DFT results

CaGa2O6Te [#15] by DFT (r2SCAN) (remark: has imaginary modes) -> ε_∞ 3.86, real part of the refractive index 1.96, birefringence magnitude 0.135, reflectivity below the band gap 0.106, electronic polarizability α_e 15.7 Å³ per formula unit, largest ω_LO among the polar modes 797 cm⁻¹
Mg4NiO5 [C2/m] by hybrid DFT (HSE06) -> ε_∞ 3.29, real part of the refractive index 1.81, birefringence magnitude 0.009, reflectivity below the band gap 0.084, electronic polarizability α_e 9.57 Å³ per formula unit
MgNaO4V [#63] by r2SCAN+U -> ε_∞ 3.23, lowest optical phonon frequency at Γ 76 cm⁻¹, ω_max(Γ) with LO–TO splitting 1008 cm⁻¹, wavenumber of the lowest infrared-active vibration 79 cm⁻¹, birefringence in the static limit 1.947
As4BeGe2Zn [#82] by hybrid DFT (HSE06) -> ε_∞ 11.2, real part of the refractive index 3.35, birefringence magnitude 0.032, reflectivity below the band gap 0.292, electronic polarizability α_e 31.2 Å³ per formula unit
LiBa2GaS4 [P21/m] by hybrid DFT (HSE06) -> ε_∞ 4.58, real part of the refractive index 2.14, birefringence magnitude 0.027, reflectivity below the band gap 0.132, electronic polarizability α_e 25.7 Å³ per formula unit
Al2AsBi [#122] by hybrid DFT (HSE06) -> ε_∞ 10.8, real part of the refractive index 3.29, birefringence magnitude 0.009, reflectivity below the band gap 0.285, electronic polarizability α_e 19.6 Å³ per formula unit
CaGa4O7 [#31] by DFT (r2SCAN) -> ε_∞ 3.09, lattice contribution to the static dielectric constant 9.47, real part of the refractive index 1.76, birefringence magnitude 0.015, reflectivity below the band gap 0.076, electronic polarizability α_e 16.7 Å³ per formula unit
BiCr2GaS6 [#11] by hybrid DFT (HSE06) -> ε_∞ 7.92, real part of the refractive index 2.81, birefringence magnitude 0.278, reflectivity below the band gap 0.226, electronic polarizability α_e 34.3 Å³ per formula unit
Ba3Mn2PtO9 [R-3m] by r2SCAN+U and HSE06 -> ε_∞ 5.26, lattice contribution to the static dielectric constant 14.6, real part of the refractive index 2.29, birefringence magnitude 0.365, reflectivity below the band gap 0.154, electronic polarizability α_e 28.3 Å³ per formula unit
LiSrBi [Pnma] by r2SCAN and r2SCAN+rVV10 -> ε_∞ 9.93, lattice contribution to the static dielectric constant 7.72, real part of the refractive index 3.15, birefringence magnitude 0.065, reflectivity below the band gap 0.269, electronic polarizability α_e 15.3 Å³ per formula unit
S4SnY2 [#12] by hybrid DFT (HSE06) -> ε_∞ 6.78, real part of the refractive index 2.60, birefringence magnitude 0.248, reflectivity below the band gap 0.198, electronic polarizability α_e 28.7 Å³ per formula unit
CuGe4O12Tb2 [#2] by r2SCAN and HSE06 -> ε_∞ 3.23, lattice contribution to the static dielectric constant 4.98, real part of the refractive index 1.80, birefringence magnitude 0.071, reflectivity below the band gap 0.081, electronic polarizability α_e 25.7 Å³ per formula unit
InLaO6Te [#149] by hybrid DFT (HSE06) -> ε_∞ 3.52, real part of the refractive index 1.88, birefringence magnitude 0.075, reflectivity below the band gap 0.093, electronic polarizability α_e 14.1 Å³ per formula unit
S4Sc2Zn [#227] by DFT (r2SCAN) -> ε_∞ 6.79, lowest optical phonon frequency at Γ 101 cm⁻¹, ω_max(Γ) with LO–TO splitting 400 cm⁻¹, average polar-mode frequency ⟨ω⟩ 217 cm⁻¹
GdO12Y7 [#24] by hybrid DFT (HSE06) -> ε_∞ 3.53, real part of the refractive index 1.88, birefringence magnitude 0.000, reflectivity below the band gap 0.093, electronic polarizability α_e 32.9 Å³ per formula unit
BaNpO4(OH)·H2O [#2] by DFT (r2SCAN) -> ε_∞ 3.28, lattice contribution to the static dielectric constant 6.20, real part of the refractive index 1.81, birefringence magnitude 0.101, reflectivity below the band gap 0.083, electronic polarizability α_e 14.9 Å³ per formula unit
Mg5Se4Te [#119] by r2SCAN and r2SCAN+rVV10 -> ε_∞ 4.42, lattice contribution to the static dielectric constant 2.38, real part of the refractive index 2.10, birefringence magnitude 0.000, reflectivity below the band gap 0.126, electronic polarizability α_e 34.9 Å³ per formula unit
CoFeMg14O16 [#123] by hybrid DFT (HSE06) -> ε_∞ 3.19, real part of the refractive index 1.79, birefringence magnitude 0.018, reflectivity below the band gap 0.080, electronic polarizability α_e 30.2 Å³ per formula unit
As2FeLiO7 [#5] by hybrid DFT (HSE06) -> ε_∞ 3.48, real part of the refractive index 1.86, birefringence magnitude 0.032, reflectivity below the band gap 0.091, electronic polarizability α_e 13.9 Å³ per formula unit
C2LaNaO6 [#26] by DFT (r2SCAN) -> ε_∞ 2.91, lattice contribution to the static dielectric constant 6.25, real part of the refractive index 1.71, birefringence magnitude 0.133, reflectivity below the band gap 0.068, electronic polarizability α_e 11.1 Å³ per formula unit
Al2Se3TeZn [#1] by hybrid DFT (HSE06) -> ε_∞ 6.01, real part of the refractive index 2.45, birefringence magnitude 0.021, reflectivity below the band gap 0.177, electronic polarizability α_e 26.6 Å³ per formula unit
C7H7ClCoN2O4 [#15] by hybrid DFT (HSE06) -> ε_∞ 2.75, real part of the refractive index 1.66, birefringence magnitude 0.205, reflectivity below the band gap 0.061, electronic polarizability α_e 19.5 Å³ per formula unit
CrVO4-type vanadium(III) phosphate [#63] by hybrid DFT (HSE06) -> ε_∞ 3.46, real part of the refractive index 1.86, birefringence magnitude 0.142, reflectivity below the band gap 0.091, electronic polarizability α_e 6.95 Å³ per formula unit
Cu3S2Se2Ta [#35] by DFT (r2SCAN) -> ε_∞ 6.22, lattice contribution to the static dielectric constant 0.28, real part of the refractive index 2.49, birefringence magnitude 0.028, reflectivity below the band gap 0.183, electronic polarizability α_e 26.3 Å³ per formula unit